## Ag3 Au2 in No. 71
TM results
unit cell volume: 168.7 Å³
number of formula units Z: 2
volume per atom: 16.87 Å³